{"compound": "cubic LaGaF6", "space_group": "Fm-3m", "method": "DFT-PBEsol", "unit cell volume [Å³]": 595.9, "number of atoms in the cell": 32}